First-principles data

* rhombohedral Tl2PbGeBr6 (No. 146): PBEsol volume of the unit cell (hexagonal axes, Z = 3) 1035 Å³
* cubic cesium calcium tin chloride Cs2CaSnCl6 (No. 225): r2SCAN+rVV10 volume of the unit cell 1302 Å³, number of atoms in the cell 40
* BaCr(BO3)2 (P-1): r2SCAN+U volume of the unit cell 118.0 Å³, number of formula units Z 1
* monoclinic Sc2OSeTe (No. 8): MACE-MPA-0 (machine-learned potential) (remark: doubtful: the cells may differ in a second way, such as a distortion that only some of them made, so their differences needn't come from the stated change) volume of the unit cell 613.4 Å³, number of formula units Z 6
* orthorhombic intermetallic MnFeInGa (No. 47): PBEsol volume of the unit cell (Z = 1) 57.11 Å³
* orthorhombic magnesium zinc selenide MgZnSe2 (No. 26): r2SCAN+rVV10 volume of the unit cell 193.9 Å³, number of formula units Z 2
* Co2NiSn2S2 (C2/m): PBE (remark: doubtful) volume of the unit cell (14 atoms) 232.2 Å³, volume per atom 16.59 Å³
* monoclinic intermetallic Ta5MoIr6 (No. 6): PBEsol volume of the unit cell (Z = 1) 185.6 Å³
* Ni2GaAl (Fm-3m): r2SCAN volume of the unit cell 188.8 Å³, number of formula units Z 4
* monoclinic intermetallic Ba2SrPb2Sn4 (No. 12): r2SCAN+rVV10 volume of the unit cell (18 atoms) 630.0 Å³, volume per atom 35.00 Å³
* rhombohedral vanadium tungsten tantalum carbide VWTa2C4 (No. 166): r2SCAN volume of the unit cell (hexagonal axes, Z = 3) 250.9 Å³
* trigonal gallium aluminum nitride Ga3AlN4 (No. 156): PBEsol volume of the unit cell 89.11 Å³, number of formula units Z 1
* suredaite (PbSnS3): r2SCAN volume of the unit cell 487.6 Å³, number of formula units Z 4
* rhombohedral titanium carbide Ti2C (No. 166): PBEsol volume of the unit cell (hexagonal axes) 115.5 Å³, number of atoms in the cell 9
* AgGa5 (I4/mcm): r2SCAN volume of the unit cell 439.1 Å³, number of atoms in the cell 24, volume per atom 18.30 Å³
* orthorhombic lithium aluminum hydride LiAlH4 (No. 60): r2SCAN volume of the unit cell (24 atoms) 193.0 Å³, volume per atom 8.040 Å³